Computed values

- ScNiSi (Pnma): r2SCAN (remark: metallic, and in good metals electrons carry most of the heat) electronic thermal conductivity by Wiedemann Franz at 300 K 20 W/(m K), bulk over shear modulus 1.81, longitudinal sound speed 7.06 km/s, transverse sound speed 3.98 km/s, mean sound speed 4.43 km/s, Debye temperature 538 K, minimum lattice thermal conductivity 1.4 W/(m K)